First-principles data

Fe2Mg3O5 (space group P-1, no. 2)
functional: r²SCAN+U
elastic constant (C45): -4.2 GPa
elastic constant (C46): 2.2 GPa
elastic constant (C56): -8.3 GPa

molybdenum phosphide (space group I41md, no. 109)
functional: r2SCAN
lowest optical phonon at the zone centre (negative if imaginary): 148.3 cm⁻¹
resistivity from phonons at 300 K (in the basal plane): 30.93 μΩ cm
resistivity from phonons at 300 K (along c): 24.43 μΩ cm
electron-phonon coupling constant λ: 0.570
electrons' mean free path at 300 K: 4.460 nm

Ba3HfO9Rh2 (space group P-3m1, no. 164)
functional: r2SCAN
formation energy: -2.42 eV per atom

Au3Bi2Ga (space group I4/mmm, no. 139)
functional: SevenNet-0 (machine-learned potential)
formation energy: -0.01 eV per atom